DFT results

DFT-r2SCAN run on YPaH6 in Pm-3 finished: largest atomic moment = 0.77 μB, magnetisation = 0.24 T, size of the spin polarisation at Fermi level = 69 %, lead of parallel spins over the best other order = 17 meV per magnetic atom